Simulation summary

Compound	Symmetry	Theory	Result
Hf2SnN MAX phase	P63/mmc	TM	volume of the unit cell 130.6 Å³; number of atoms in the cell 8
monoclinic CH₆BeBr₃P	Pc	r2SCAN+rVV10	volume of the unit cell (Z = 4) 754.1 Å³
trigonal lithium gadolinium platinum phosphide (LiGdPt₂P₂)	P3̄m1	r²SCAN	volume of the unit cell (Z = 1) 97.74 Å³
Ti2TaNi2Al11	P4mm	PET-OMat-S (machine-learned potential)	volume of the unit cell (16 atoms) 240.5 Å³
rhombohedral Ru-Ni compound RuNi	R3̄m	DFT-LDA	volume of the unit cell (hexagonal axes) 70.47 Å³; number of formula units Z 3
β-TaNO	P2₁/c	r²SCAN	volume of the unit cell 128.6 Å³; number of formula units Z 4; volume per atom 10.72 Å³
cubic Cd₄TeSe₃	P4̄3m	PET-MAD-S 1.6 (machine-learned potential)	volume of the unit cell 243.3 Å³; number of formula units Z 1
Bi12WMo3Te2O36	P1	r²SCAN	volume of the unit cell 734.9 Å³; number of formula units Z 1; volume per atom 13.61 Å³
Ga5AlP6	P3m1	GFN1-xTB (tight binding)	volume of the unit cell (12 atoms) 268.1 Å³
Li9Fe5O14	P1	r2SCAN+U	volume of the unit cell (28 atoms) 300.4 Å³; volume per atom 10.73 Å³
monoclinic VSi₅C₅Sn	Cm	PET-OMat-S (machine-learned potential)	volume of the unit cell (Z = 2) 290.8 Å³; volume per atom 12.12 Å³
orthorhombic Mo₄GeSi₇	Pmm2	GGA-PBEsol	volume of the unit cell 161.5 Å³; number of formula units Z 1; volume per atom 13.46 Å³